Computed values

| formula | space group | functional | result |
|---|---|---|---|
| LaY3Te4F4 | P2/m | DFT-HSE06 | volume of the conventional unit cell 303.8 Å³; number of formula units Z 1; volume per atom 25.32 Å³ |
| tetragonal TaAsO5 | P4/nmm | DFT-PBEsol | cell volume 178.8 Å³; number of atoms in the cell 14; volume per atom 12.77 Å³ |
| Na2BrF | P4/mmm | revPBE | conventional cell volume (4 atoms) 92.00 Å³ |
| orthorhombic Mg2Zn2SiN4 | Pbca | DFT-r2SCAN | cell volume V (Z = 8) 847.4 Å³; volume per atom 11.77 Å³ |
| hexagonal lanthanum nitride | P6_3/mmc | DFT-PBEsol | unit-cell volume (Z = 2) 83.67 Å³ |
| cubic AgRh3 | Pm-3m | DFT (LDA) | volume of the conventional unit cell 55.87 Å³; number of atoms in the cell 4 |
| hexagonal ordered In0.25Al0.75S | P6_3mc | rev-vdW-DF2 | cell volume V (16 atoms) 365.5 Å³ |
| full-Heusler Ru2NbGa | - | DFT-PBEsol | unit cell volume (16 atoms) 229.9 Å³ |